Simulation summary

When RhCo5Nb6 in C2/m, No. 12 is calculated with MACE-MPA-0 (machine-learned potential), the cell volume V (24 atoms) is 349.8 Å³.

We ran r²SCAN on AmCa4N5 in I4/m, No. 87 and found that its cell volume V is 291.0 Å³ and its number of atoms in the cell is 20.